First-principles data

Compound; Symmetry; Method; n (E ∥ a, λ = 589 nm); Refractive index n along [010] at λ = 589 nm; Real part of the refractive index for E ∥ c at 589 nm
Ba2InSbSe5; Cmc2_1; r2SCAN+rVV10 shifted to the HSE06 gap; 3.42; 3.02; 3.32